r2SCAN+U+rVV10 run on triclinic WMoO6 [P-1] finished: cell volume = 405.4 Å³, number of formula units Z = 4
r2SCAN run on tetragonal NiBe5B [P4/mmm] finished: unit-cell volume = 56.98 Å³, number of atoms in the cell = 7, volume per atom = 8.140 Å³
HSE12 run on trigonal Lu2ZrN3 [P-3m1] finished: volume of the conventional unit cell (6 atoms) = 76.60 Å³
PET-MAD-S 1.6 (machine-learned potential) run on tetragonal ZrSi3O8 [P-4m2] finished: unit-cell volume = 119.1 Å³, number of formula units Z = 1, volume per atom = 9.925 Å³